Calculated properties

1. Gd$_6$S$_{14}$Si$_2$Zn (P3, trigonal): r2SCAN shifted to the HSE06 gap n(E ⊥ c) at 589 nm 2.70, RI at 589 nm (along c) 2.69
2. C$_4$H$_7$O$_2$N (P2$_1$, monoclinic): r2SCAN+rVV10 shifted to the HSE06 gap n$_b$(589 nm) 1.55, 589 nm refractive index for polarization 51° off the c-axis 1.61, refractive index at 589 nm for light polarized at 24° to a 1.66
3. lithium chromium chloride Li$_6$CrCl$_8$ (I4/mmm, tetragonal): r2SCAN+U shifted to the HSE06 gap n(E ⊥ c) at 589 nm 1.72, RI at 589 nm (along c) 1.71
4. sodium strontium yttrium bromide NaSrYBr$_6$ (P-31c, trigonal): r2SCAN+rVV10 shifted to the HSE06 gap n(E ⊥ c) at 589 nm 1.82, RI at 589 nm (along c) 1.80
5. sodium actinium osmium oxide NaAcOsO$_6$ (P312, trigonal): r2SCAN shifted to the HSE06 gap n(E ⊥ c) at 589 nm 2.75, RI at 589 nm (along c) 2.91
6. cesium sodium hydride CsNaH$_2$ (P4/nmm, tetragonal): r2SCAN shifted to the HSE06 gap n(E ⊥ c) at 589 nm 1.73, RI at 589 nm (along c) 1.75
7. Cl$_2$FrH (Immm, orthorhombic): r2SCAN+rVV10 shifted to the HSE06 gap refractive index n$_a$ at 589 nm 1.53, n$_b$(589 nm) 1.54, RI at 589 nm (along c) 1.70
8. rubidium iridium hydride Rb$_2$IrH$_7$ (C2/c, monoclinic): r2SCAN shifted to the HSE06 gap 589 nm refractive index for polarization 22° off the c-axis 1.73, n$_b$(589 nm) 1.74, refractive index at 589 nm for light polarized at 59° to a 1.76
9. cesium thallium lead bromide CsTlPb$_2$Br$_6$ (R3, rhombohedral): r2SCAN shifted to the HSE06 gap+SOC n(E ⊥ c) at 589 nm 2.43, RI at 589 nm (along c) 2.38
10. Gd$_2$GeMgO$_6$ (R-3, rhombohedral): r2SCAN shifted to the HSE06 gap n(E ⊥ c) at 589 nm 1.97, RI at 589 nm (along c) 1.92
11. radium gallium aluminum oxide RaGaAlO$_4$ (P321, trigonal): r2SCAN shifted to the HSE06 gap n(E ⊥ c) at 589 nm 1.74, RI at 589 nm (along c) 1.73
12. Bi$_4$H$_2$OSr$_8$ (I4/mmm, tetragonal): r2SCAN+rVV10 shifted to the HSE06 gap n(E ⊥ c) at 589 nm 3.53, RI at 589 nm (along c) 3.50
13. barium palladium uranium oxide BaPdUO$_6$ (P-31c, trigonal): r2SCAN shifted to the HSE06 gap n(E ⊥ c) at 589 nm 2.35, RI at 589 nm (along c) 2.11
14. Bi$_4$SSe$_5$ (C2/m, monoclinic): r2SCAN+rVV10 shifted to the HSE06 gap 589 nm refractive index for polarization 31° off the c-axis 4.32, n$_b$(589 nm) 4.60, refractive index at 589 nm for light polarized at 16° to a 4.71
15. sodium lithium indium iodide NaLiIn$_2$I$_4$ (P2/m, monoclinic): r2SCAN+rVV10 shifted to the HSE06 gap n$_b$(589 nm) 2.40, refractive index n$_a$ at 589 nm 2.40, refractive index at 589 nm normal to the ab plane 2.55
16. copper gallium oxide CuGa$_2$O$_4$ (P4$_1$22, tetragonal): r2SCAN shifted to the HSE06 gap n(E ⊥ c) at 589 nm 2.04, RI at 589 nm (along c) 1.88